* hexagonal NbMoS4 (space group P-6m2): GFN1-xTB (tight binding) volume of the conventional unit cell (6 atoms) 102.2 Å³
* cubic Zr4Au4AlGa3 (space group P-43m): HSE06 hybrid DFT unit cell volume 245.6 Å³, number of atoms in the cell 12
* tetragonal Li2NpCl6 (space group P4_2/mnm): r2SCAN meta-GGA cell volume V 437.0 Å³, number of atoms in the cell 18, volume per atom 24.28 Å³
* monoclinic LiCuGa2Se2S2 (space group C2): PET-OMat-S (machine-learned potential) volume of the conventional unit cell 339.0 Å³, number of formula units Z 2, volume per atom 21.18 Å³